Calculated properties

| Crystal | Symmetry | Functional | Result |
|---|---|---|---|
| orthorhombic YbCoGe2 | #63 | r²SCAN | mean on site force constant (Yb) 77 N/m; mean on site force constant (Co) 168 N/m; mean on site force constant (Ge) 133 N/m |
| K2Sc2NpS6 | C2/m | r2SCAN+rVV10 | mean on site force constant (K) 37 N/m; mean on site force constant (Sc) 132 N/m; mean on site force constant (Np) 231 N/m; mean on site force constant (S) 106 N/m |
| tetragonal SrCu2O2 | #141 | r²SCAN | mean on site force constant (Sr) 96 N/m; mean on site force constant (Cu) 178 N/m; mean on site force constant (O) 185 N/m |
| hexagonal BN | #187 | r2SCAN+rVV10 | mean on site force constant (B) 633 N/m; mean on site force constant (N) 656 N/m |
| orthorhombic LaInTe2 | #38 | r2SCAN+rVV10 | mean on site force constant (La) 95 N/m; mean on site force constant (In) 65 N/m; mean on site force constant (Te) 78 N/m |
| orthorhombic Cs3RhO3 | #63 | r2SCAN+rVV10 | mean on site force constant (Cs) 41 N/m; mean on site force constant (Rh) 459 N/m; mean on site force constant (O) 159 N/m |
| monoclinic Zn2ZrF8 | #12 | r²SCAN | mean on site force constant (Zn) 164 N/m; mean on site force constant (Zr) 459 N/m; mean on site force constant (F) 119 N/m |
| Ba2RhTaO6 | P63/mmc | r²SCAN | mean on site force constant (Ba) 98 N/m; mean on site force constant (Rh) 499 N/m; mean on site force constant (Ta) 496 N/m; mean on site force constant (O) 200 N/m |
| rhombohedral Ta3Sb(PO4)6 | #146 | r²SCAN | mean on site force constant (Ta) 587 N/m; mean on site force constant (Sb) 188 N/m; mean on site force constant (P) 993 N/m; mean on site force constant (O) 355 N/m |
| monoclinic La2Si2O7 | #14 | r²SCAN | mean on site force constant (La) 202 N/m; mean on site force constant (Si) 703 N/m; mean on site force constant (O) 271 N/m |
| Er3GaS6 | Cmc21 | r²SCAN | mean on site force constant (Er) 134 N/m; mean on site force constant (Ga) 184 N/m; mean on site force constant (S) 127 N/m |
| orthorhombic Rb2Pt3S4 | #69 | r2SCAN+rVV10 | mean on site force constant (Rb) 24 N/m; mean on site force constant (Pt) 215 N/m; mean on site force constant (S) 155 N/m |